Computed values

PET-OMat-S (machine-learned potential) gives BaMgAg (Fmmm) a cell volume (24 atoms) of 757.2 Å³ and a volume per atom of 31.55 Å³.
rev-vdW-DF2 predicts that Ni3V2O8 (Cmce) has a cell volume (52 atoms) of 548.1 Å³.
WC predicts that Pt$_{4}$Na$_{7}$Sb (R3) has a cell volume (hexagonal axes, 36 atoms) of 887.2 Å³.
PBE predicts that SiGeN2O (P21) has a cell volume of 132.0 Å³, a number of formula units Z of 2 and a volume per atom of 13.20 Å³.